Simulation summary

formula	symmetry	method	result
Mg2YSc3Pd6	I4mm	r2SCAN	unit cell volume 427.9 Å³; number of atoms in the cell 24
KPaOS2	P4/mmm	r2SCAN	unit cell volume 120.1 Å³; number of atoms in the cell 5; volume per atom 24.02 Å³